crystal & symmetry & functional & result \\
\hline
GeSi$_{3}$C$_{4}$ & Cm & GGA-PBE & unit cell volume 181.8 Å³; number of formula units Z 2; volume per atom 11.36 Å³ \\
C$_{16}$H$_{13}$ClO$_{3}$ & P$\bar{1}$ & r²SCAN+rVV10 & unit cell volume (Z = 2) 640.2 Å³ \\
SnGe$_{2}$SiS$_{5}$ & Cm & MACE-MPA-0 (machine-learned potential) & unit cell volume 403.9 Å³; number of atoms in the cell 18 \\
ordered Sc$_{0.5}$Al$_{0.5}$N & R$\bar{3}$m & GGA-PBEsol & unit cell volume (hexagonal axes) 116.8 Å³; number of atoms in the cell 12 \\